DFT results

We ran r2SCAN on WVTi (P-1, #2) and found that its formation energy relative to the convex hull is 72 meV/atom, its cohesive energy Ec is 5.76 eV/atom, its total DOS at the Fermi energy is 1.10 per eV per atom, its unrenormalized Sommerfeld coefficient γ0 is 7.74 mJ/(mol K²), its ρ is 10.2 g/cm3 and its ΔEf with SOC is 0.022 eV/atom.

We ran PET-OMat, harmonic, at constant volume, on a structure that the potential relaxed and DFT didn't on TiGd3O6 (R-3, #148) and found that its lattice specific heat Cv at 298 K (harmonic phonons, ML potential) is 211 J/(mol K).

We ran PBEsol+DMFT on AuPdTi (I4mm, #107) (-2% uniaxial deformation along [110]) and found that its linear specific heat coefficient γ is 4.077 mJ/(mol K²).

We ran r2SCAN on Cu2Pt2Ti (C2/m, #12) and found that its formation energy relative to the convex hull is 92 meV/atom, its cohesive energy Ec is 5.33 eV/atom, its total DOS at the Fermi energy is 0.45 per eV per atom, its unrenormalized Sommerfeld coefficient γ0 is 5.25 mJ/(mol K²), its ρ is 13.58 g/cm3 and its ΔEf with SOC is -0.553 eV/atom.

We ran r2SCAN on In4Rh2Y5 (Pbam, #55) and found that its formation energy relative to the convex hull is 0.0 meV/atom, its cohesive energy Ec is 4.52 eV/atom, its total DOS at the Fermi energy is 0.52 per eV per atom, its unrenormalized Sommerfeld coefficient γ0 is 13.4 mJ/(mol K²) and its ρ is 6.97 g/cm3.

We ran PET-OMAD-S (machine-learned potential) on In2CaAs2 (R-3m, #166) and found that its absolute entropy at 298.15 K is 195.85 J/(mol K).

When Bi2RhZr6 (P-62m, #189) is calculated with r2SCAN, the formation energy relative to the convex hull is 0.0 meV/atom, the cohesive energy Ec is 5.43 eV/atom, the total DOS at the Fermi energy is 0.61 per eV per atom, the unrenormalized Sommerfeld coefficient γ0 is 13.05 mJ/(mol K²), the ρ is 8.73 g/cm3 and the ΔEf with SOC is -0.502 eV/atom.

When Sc3PdAu2In3 (P-62m) is calculated with r2SCAN, the formation energy relative to the convex hull is 0.0 meV/atom, the cohesive energy Ec is 4.16 eV/atom, the total DOS at the Fermi energy is 0.37 per eV per atom, the unrenormalized Sommerfeld coefficient γ0 is 7.92 mJ/(mol K²), the ρ is 9.09 g/cm3 and the ΔEf with SOC is -0.821 eV/atom.

When GaCu (P6/mmm, #191) is calculated with r2SCAN, the formation energy relative to the convex hull is 25 meV/atom, the cohesive energy Ec is 3.46 eV/atom, the total DOS at the Fermi energy is 0.31 per eV per atom, the unrenormalized Sommerfeld coefficient γ0 is 1.48 mJ/(mol K²) and the ρ is 7.35 g/cm3.

We ran r²SCAN, harmonic on Ga4ZnAs4S (R3m, #160) and found that its upper-to-lower edge frequency ratio of the lowest phonon band gap (r2SCAN, 1 if no gap) is 1.11, its zero-point vibrational energy (ZPVE) from the r2SCAN meta-GGA is 34.5 meV/atom and its r²SCAN-calculated S_vib at 298 K is 321 J/(mol K).

We ran r2SCAN on Ru2PtBa6O12Cl2 (P-3m1, #164) and found that its vib. entropy (50 K) is 85 J/(mol K), its vib. entropy (100 K) is 235 J/(mol K), its vib. entropy (200 K) is 476 J/(mol K), its vib. entropy (298 K) is 656 J/(mol K), its vib. entropy (600 K) is 1019 J/(mol K) and its vib. entropy (1000 K) is 1302 J/(mol K).

When Zn2PtLa8 (C2/m, #12) is calculated with r2SCAN, the formation energy relative to the convex hull is 40 meV/atom, the cohesive energy Ec is 3.99 eV/atom, the total DOS at the Fermi energy is 0.96 per eV per atom, the unrenormalized Sommerfeld coefficient γ0 is 24.8 mJ/(mol K²), the ρ is 7.05 g/cm3 and the ΔEf with SOC is -0.342 eV/atom.